Simulation summary

| formula | space group | functional | result |
|---|---|---|---|
| Ru2TiGe | Fm-3m, No. 225 | PET-OMATPES (a learned potential that was trained on r2SCAN), at its own relaxed structure and not DFT's | volume of the conventional unit cell (16 atoms) 221.0 Å³ |
| HfVTi2Si4 | Pmm2, No. 25 | r2SCAN | volume of the conventional unit cell 121.3 Å³; number of formula units Z 1 |
| ordered Hf0.5Ti0.5O2 | I-4m2, No. 119 | PBE | volume of the conventional unit cell (12 atoms) 155.2 Å³ |
| mercury(II) sulfate (HgSO4) | Pmn21, No. 31 | r2SCANh | volume of the conventional unit cell (12 atoms) 152.9 Å³ |